Simulation summary

r²SCAN+rVV10 gives SrPbI4 in Pmc21 a total spin moment of 0.00 μB per formula unit.
LDA predicts that CaNi4S8 in R-3m (remark: not the ground state) has a net magnetisation per formula unit of 0.00 μB.
r²SCAN+U predicts that RbNa2VO4 in P21/m has a magnetic moment of 0.00 μB per formula unit.
r²SCAN+U predicts that ZnNi2O4 in I41/a has a net magnetisation per formula unit of 2.00 μB.
r²SCAN predicts that Cu4MnFe3O8 in R-3m (remark: another spin order may be lower) has a total spin moment of 0.99 μB per formula unit.
r²SCAN+rVV10 gives LiRaI3 in Cmcm a magnetic moment per formula unit of 0.00 μB.
PBE gives KAs4O6Br in P6/mmm a total magnetic moment per formula unit of 0.00 μB.
r²SCAN gives Cs3PrN2 in P-1 (remark: 4f moments left out) a magnetic moment of 0.00 μB/formula unit.
r²SCAN+rVV10 predicts that titanium(IV) fluoride in P21/c has a net magnetic moment of 0.00 μB/formula unit.
r²SCAN predicts that V7Al3 in Cm has a total magnetic moment of 0.00 μB per formula unit.
r²SCAN+U predicts that CoSc2IrO8 in Cmmm has a total spin moment of 1.98 μB per formula unit.
r²SCAN predicts that Pu2Cu7 in Cmcm has a magnetic moment of 11.51 μB per formula unit.
r²SCAN predicts that TaVB4 in P6/mmm has a magnetic moment of 0.00 μB/formula unit.
r²SCAN predicts that NbB6 in R-3m has a magnetic moment per formula unit of 0.00 μB.
r²SCAN gives YVO2(SeO3)2 in P21/c a net moment per formula unit of 0.00 μB.
r²SCAN predicts that cesium trichlorocobaltate(II) in P63/mmc (remark: other calculations of this phase find no net moment) has a magnetic moment of 3.0 μB per formula unit.
r²SCAN predicts that ErPt in Pnma (remark: 4f moments left out) has a magnetic moment per formula unit of 0.00 μB.
r²SCAN gives ScCo in Pm-3m a magnetic moment per formula unit of 0.00 μB.
HSE12 gives Ba2MnTeO6 in Fm-3m (remark: not the ground state) a net moment per formula unit of 5.0 μB.
SCAN predicts that BaIrCl6 in R-3m (remark: another spin order may be lower) has a net magnetic moment of 1.00 μB per formula unit.
PBE predicts that barium hexafluorostannate in Fm-3m has a magnetic moment of 0.00 μB per formula unit.
r²SCAN gives marcasite-type ruthenium diantimonide a net moment of 0.00 μB/formula unit.
r²SCAN gives Fe5Sn in C2/m a total magnetic moment of 12.99 μB per formula unit.
r²SCAN predicts that MgWMoN4 in R3m has a net magnetic moment of 0.00 μB per formula unit.
r²SCAN gives Nb6C in P-3m1 a net magnetic moment of 0.00 μB/formula unit.
PBEsol+SOC gives Co3FeAl4 in P4/mmm a total magnetic moment of 0.27 μB/formula unit.
r²SCAN predicts that SrPdIn4 in Cmcm has a net magnetic moment of 0.00 μB per formula unit.
r²SCAN+rVV10 gives Cs2HgSiTe4 in I-42m a magnetic moment of 0.00 μB per formula unit.
PBE gives Ta5Si2B in Ima2 a net moment per formula unit of 0.00 μB.
r²SCAN+rVV10 predicts that Mg2(SO4)S in Imma has a magnetic moment of 0.00 μB/formula unit.
vdW-DF-cx predicts that CaBiS2I in C2/m has a net moment of 0.00 μB/formula unit.
r²SCAN predicts that La5YF18 in C2 has a magnetic moment per formula unit of 0.00 μB.